Pd<sub>2</sub>AuCu<sub>3</sub> (P4/mmm, no. 123) / r2SCAN meta-GGA / formation enthalpy: -0.13 eV per atom
Ba<sub>3</sub>BeN<sub>2</sub>O (P4/mmm, no. 123) / r2SCAN meta-GGA / formation enthalpy: -1.44 eV per atom